We ran the Wannier-Mott model (on r2SCAN's masses and permittivity) on ZnIn2Te4 [I-4] and found that its Wannier-Mott exciton radius is 51.1 Å and its exciton binding energy Eb (Wannier–Mott model) is 0.017 eV.